compound & symmetry & functional & remark & result \\
\hline
strontium stannate & R-3, No. 148 & r2SCAN & - & cell volume (hexagonal axes, Z = 6) 441.4 Å³ \\
MnCoNi5Al3 & R3m, No. 160 & r2SCAN & - & cell volume (hexagonal axes) 346.5 Å³; number of formula units Z 3 \\
Mn3ScO6 & P1, No. 1 & r²SCAN+U+rVV10 & - & cell volume 105.9 Å³; number of formula units Z 1; volume per atom 10.59 Å³ \\
HfNiBi & Pmma, No. 51 & r²SCAN+rVV10 & - & cell volume (Z = 2) 130.8 Å³; volume per atom 21.80 Å³ \\
LiAlSe2 & P-4m2 & rVV10 & - & cell volume 91.55 Å³; number of atoms in the cell 4; volume per atom 22.89 Å³ \\
NaCuMnSe2 & P6_3mc, No. 186 & r2SCAN & - & cell volume (10 atoms) 210.9 Å³; volume per atom 21.09 Å³ \\
Ca2FeAlO5 & Pmc21 & r²SCAN+U & - & cell volume 209.3 Å³; number of formula units Z 2 \\
Be11C4N2 & P3m1, No. 156 & r²SCAN+rVV10 & - & cell volume (Z = 1) 115.4 Å³ \\
V2Ir9Pt & P4/mmm, No. 123 & r2SCAN & - & cell volume (Z = 1) 168.5 Å³; volume per atom 14.04 Å³ \\
Hf2ZrNi2 & C2/m, No. 12 & r2SCAN & - & cell volume 352.8 Å³; number of formula units Z 4; volume per atom 17.64 Å³ \\
titanium & P6/mmm, No. 191 & MACE-MPA-0 (machine-learned potential) & - & cell volume 51.01 Å³; number of atoms in the cell 3 \\
LaSnO & P4/nmm & HSE06+D3 & - & cell volume 133.3 Å³; number of atoms in the cell 6 \\
Sr2RhFeGe2 & P-4m2, No. 115 & GAM & - & cell volume 147.7 Å³; number of atoms in the cell 6; volume per atom 24.61 Å³ \\
BaCu3S3 & Pm-3n, No. 223 & r²SCAN+rVV10 & - & cell volume 266.6 Å³; number of formula units Z 2 \\
MnZn5Sn5SiSb3As9 & P1, No. 1 & r²SCAN+rVV10 & - & cell volume 622.8 Å³; number of atoms in the cell 24; volume per atom 25.95 Å³ \\
NbW2GeSi5 & Cm & PET-OMat-S (machine-learned potential) & - & cell volume 257.9 Å³; number of atoms in the cell 18 \\
ordered Ba2BiIn0.5Ga0.5O6 & R-3, No. 148 & r2SCAN & - & cell volume (hexagonal axes, 60 atoms) 872.4 Å³ \\
Ta3S4 & P6_3/m, No. 176 & SevenNet-l3i5 (machine-learned potential) & - & cell volume 269.0 Å³; number of atoms in the cell 14 \\
PbSi3C2Ge2 & Fmm2, No. 42 & r2SCAN & - & cell volume 548.6 Å³; number of atoms in the cell 32 \\
In3AsP2 & Cc & PET-OMat-S (machine-learned potential) & - & cell volume (Z = 4) 659.3 Å³ \\
LiRuCl6 & R-3, No. 148 & r2SCAN & not the ground state & cell volume (hexagonal axes, Z = 3) 541.5 Å³; volume per atom 22.56 Å³ \\
In2AlP3 & Cm, No. 8 & PBEsol & - & cell volume (Z = 2) 241.9 Å³ \\
W2Ta & I4/mmm & EAM (force field) & - & cell volume (6 atoms) 98.65 Å³ \\
AuSn2 & Fm-3m, No. 225 & MACE-MPA-0 (machine-learned potential) & - & cell volume (Z = 4) 314.8 Å³ \\